1. BaSr3Hf4Ge4O20 [P2]: DFT (r2SCAN) D_calc 6.30 g/cc, energy relative to the most stable decomposition products 4 meV atom⁻¹, cohesive energy of the solid 6.29 eV per atom